Q: What does DFT (PBEsol) give for Al1 Ni1 Zn1 Zr1 (P-3m1)?
A: The cell volume V is 122.3 Å³ and the number of formula units Z is 2.

Q: What does DFT (r2SCAN) give for B2 Ca1 O6 Si1 (R-3)?
A: The cell volume V (hexagonal axes, 30 atoms) is 282.6 Å³.

Q: What does DFT (r2SCAN) give for Ca2Pd6As3 (P-62m)?
A: The cell volume V is 203.7 Å³ and the number of formula units Z is 1.

Task: estimate the hybrid DFT (HSE06) result for thenardite-type silver sulphate.
Answer: cell volume V (56 atoms) 794.6 Å³